{"formula": "Ba2Cd(BO3)2", "sg": "C2/m", "xc": "DFT-r2SCAN", "B/G": 2.45, "longitudinal speed of sound [km/s]": 4.94, "transverse speed of sound [km/s]": 2.54, "Debye sound velocity v_D [km/s]": 2.85, "characteristic Debye temperature Θ [K]": 355, "minimum lattice thermal conductivity [W/m-K]": 0.98}
{"formula": "RbLuP2O7", "sg": "P21/c", "xc": "DFT-r2SCAN", "B/G": 1.41, "longitudinal speed of sound [km/s]": 4.28, "transverse speed of sound [km/s]": 2.59, "Debye sound velocity v_D [km/s]": 2.86, "characteristic Debye temperature Θ [K]": 340, "minimum lattice thermal conductivity [W/m-K]": 0.84}
{"formula": "MgPd7Te2", "sg": "I4/mmm", "xc": "DFT-r2SCAN", "remark": "metallic, and in good metals electrons carry most of the heat", "B/G": 3.44, "longitudinal speed of sound [km/s]": 4.31, "transverse speed of sound [km/s]": 1.97, "Debye sound velocity v_D [km/s]": 2.22, "characteristic Debye temperature Θ [K]": 253, "minimum lattice thermal conductivity [W/m-K]": 0.67}
{"formula": "RbSn2Cl5", "sg": "I4/mcm", "xc": "r²SCAN+rVV10", "B/G": 1.53, "longitudinal speed of sound [km/s]": 2.93, "transverse speed of sound [km/s]": 1.73, "Debye sound velocity v_D [km/s]": 1.92, "characteristic Debye temperature Θ [K]": 188, "minimum lattice thermal conductivity [W/m-K]": 0.39}